{"formula": "Sc4As2O", "sg": "I4/mmm", "case": "(112) surface", "xc": "r²SCAN+rVV10", "surface formation energy [J/m^2]": 1.1}